With r2SCAN+U, we obtain for MoLa3O7 [No. 31] (remark: the magnetic order is undecided) a maximum on-site magnetic moment of 0.54 Bohr magnetons, a magnetization of 0.07 T and an energy advantage of parallel spin alignment over the best alternative arrangement of 0.0 meV per magnetic atom.
With r²SCAN, we obtain for VZr2N3 [No. 71] a maximum on-site magnetic moment of 1.81 Bohr magnetons, a magnetization of 0.00 T, an abs(P(E_F)) of 0.00 % and an energy advantage of parallel spin alignment over the best alternative arrangement of -16 meV per magnetic atom.
With r²SCAN, we obtain for AgPt3Ti2 [No. 47] (remark: the magnetic order is undecided) a maximum on-site magnetic moment of 0.36 Bohr magnetons, a magnetization of 0.08 T and an abs(P(E_F)) of 20 %.
With r2SCAN+rVV10, we obtain for NbPTe3Se [No. 129] (remark: the magnetic order is undecided) a maximum on-site magnetic moment of 0.10 Bohr magnetons, a magnetization of 0.01 T, an abs(P(E_F)) of 2 % and an energy advantage of parallel spin alignment over the best alternative arrangement of 1 meV per magnetic atom.